compound & symmetry & functional & result \\
\hline
monoclinic AgSbTe3 & C2/m, no. 12 & r2SCAN+rVV10 & unit-cell volume 613.2 Å³; number of atoms in the cell 20; volume per atom 30.66 Å³ \\
hexagonal GdSc3O6 & P6_3/m, no. 176 & r2SCAN & unit cell volume (Z = 2) 260.8 Å³; volume per atom 13.04 Å³ \\
monoclinic CdZnO2 & Cm, no. 8 & SevenNet-0 (machine-learned potential) & unit cell volume 349.6 Å³; number of atoms in the cell 24 \\
tetragonal indium bismuthide & P4_2/mnm, no. 136 & PBEsol & conventional cell volume (8 atoms) 320.5 Å³ \\
monoclinic CaHgO2 & C2/m, no. 12 & r2SCAN+rVV10 & unit cell volume (Z = 2) 130.2 Å³; volume per atom 16.27 Å³ \\
trigonal CaFe2Cl6 & P-31m, no. 162 & r2SCAN & unit cell volume 207.6 Å³; number of formula units Z 1 \\
tetragonal Ag2Bi2O2SSe & P4mm, no. 99 & LDA & unit cell volume (8 atoms) 138.7 Å³ \\
tetragonal Ba2ZrHfO6 & P4/mmm, no. 123 & MACE-MPA-0 (machine-learned potential) & unit cell volume (10 atoms) 151.4 Å³ \\
trigonal Rb6Te2SeS & P3, no. 143 & PET-MAD-S 1.6 (machine-learned potential) & unit cell volume 412.5 Å³; number of formula units Z 1 \\
BaI2 & P-62m & r2SCAN & unit cell volume (9 atoms) 384.6 Å³ \\
Ba2SrWO6 & I4/m & r2SCANh & cell volume V (Z = 2) 314.4 Å³ \\
rhombohedral La2Zn17 & R-3m, no. 166 & PBEsol & unit cell volume (hexagonal axes, 57 atoms) 907.4 Å³ \\